r²SCAN+rVV10 run on C7H13N5 (P-1, triclinic) finished: unit cell volume = 391.0 Å³, number of formula units Z = 2, volume per atom = 7.820 Å³
GGA-PBEsol run on Ga3InO6 (R3, rhombohedral) finished: unit-cell volume (hexagonal axes) = 312.9 Å³, number of formula units Z = 3
r²SCAN run on WCr5 (C2/m, monoclinic) finished: unit-cell volume = 146.2 Å³, number of formula units Z = 2
MACE-MPA-0 (machine-learned potential) run on Mn (I4/mmm) (remark: doubtful) finished: volume of the conventional unit cell (2 atoms) = 22.56 Å³
MACE-MPA-0 (machine-learned potential) run on Zr4Co4AlIn (C2/m) finished: unit cell volume (20 atoms) = 333.1 Å³
GGA-PBEsol run on Ta2NbN3 (Imm2, orthorhombic) finished: cell volume (Z = 4) = 255.6 Å³
GGA-PBEsol run on ErWO4 (Cmmm, orthorhombic) finished: unit cell volume (12 atoms) = 154.2 Å³, volume per atom = 12.85 Å³
r²SCAN run on Ba2Au (P-3m1, trigonal) finished: cell volume = 151.4 Å³, number of formula units Z = 1
revPBE run on Heusler Cu2MnIn finished: volume of the conventional unit cell (Z = 4) = 245.9 Å³, volume per atom = 15.37 Å³
r²SCAN run on YPtBi (yttrium platinum bismuthide) (F-43m, cubic) finished: unit cell volume (Z = 4) = 301.3 Å³, volume per atom = 25.11 Å³
r²SCAN+rVV10 run on U3Os3Sb4 (I-42d, tetragonal) finished: cell volume V (Z = 4) = 889.6 Å³
GGA-PBEsol run on YPd2P2 (P4/nmm, tetragonal) finished: unit cell volume (Z = 2) = 165.5 Å³
r²SCAN run on Fe13Pt3 (Amm2, orthorhombic) finished: cell volume V = 404.8 Å³, number of formula units Z = 2, volume per atom = 12.65 Å³
r²SCAN run on SrInPuO6 (P-31c, trigonal) finished: conventional cell volume (Z = 2) = 280.8 Å³
GGA-PBEsol run on Cd2Zn4STe2Se3 (Cm, monoclinic) finished: volume of the unit cell = 609.0 Å³, number of formula units Z = 2
MACE-MPA-0 (machine-learned potential) run on ordered Li3Cd0.5Zn0.5 (R-3m, rhombohedral) finished: volume of the unit cell (hexagonal axes) = 425.3 Å³, number of atoms in the cell = 24
Stillinger-Weber (force field) run on Cd4ZnSTe4 (Cm) finished: volume of the conventional unit cell = 615.3 Å³, number of formula units Z = 2
GGA-PBEsol run on BaPbSn2O6 (Cm, monoclinic) (remark: doubtful: it relaxed to a cell whose proportions differ from the given one's by over 8%) finished: unit cell volume (20 atoms) = 277.4 Å³, volume per atom = 13.87 Å³
GGA-PBEsol run on CaFeBiHfO6 (R3, rhombohedral) (remark: not the ground state) finished: volume of the conventional unit cell (hexagonal axes) = 395.2 Å³, number of atoms in the cell = 30
r²SCAN run on WZn12 (Im-3, cubic) finished: cell volume = 394.5 Å³, number of atoms in the cell = 26
PBE+D3 run on B2 RhAl (Pm-3m) finished: unit-cell volume (Z = 1) = 26.14 Å³
SevenNet-0 (machine-learned potential) run on Ir4CuAl5 (P4/mmm) finished: volume of the conventional unit cell (10 atoms) = 136.5 Å³
r²SCAN+rVV10 run on BaGeSi3O9 (P-6c2) finished: volume of the unit cell = 358.1 Å³, number of atoms in the cell = 28, volume per atom = 12.79 Å³
r²SCAN+U run on Ho3CrO6 (R-3, rhombohedral) finished: unit-cell volume (hexagonal axes) = 792.0 Å³, number of formula units Z = 6
r²SCAN+rVV10 run on K2HfI6 (Fm-3m, cubic) finished: unit cell volume = 1485 Å³, number of atoms in the cell = 36
GGA-PBE run on AlTiO3 (R32, rhombohedral) finished: cell volume V (hexagonal axes, 30 atoms) = 290.4 Å³
r²SCAN+rVV10 run on C13H8N4S4 (C2/c, monoclinic) finished: unit cell volume (116 atoms) = 1399 Å³
r²SCAN run on Mg2Ge3O8 (C2/m) finished: cell volume V = 268.8 Å³, number of formula units Z = 2
r²SCAN0 run on Ba15CrHf16O48 (I4mm, tetragonal) finished: volume of the unit cell (Z = 2) = 2310 Å³
SevenNet-l3i5 (machine-learned potential) run on Cr3Rh5 (Amm2, orthorhombic) finished: unit cell volume (Z = 2) = 214.5 Å³, volume per atom = 13.41 Å³
GGA-PBEsol run on AlScCu2O2Te2 (P4mm) finished: unit-cell volume (Z = 1) = 126.2 Å³, volume per atom = 15.77 Å³
MACE-MPA-0 (machine-learned potential) run on Zr4GeC2Se (P-6m2, hexagonal) finished: unit cell volume = 132.7 Å³, number of formula units Z = 1, volume per atom = 16.59 Å³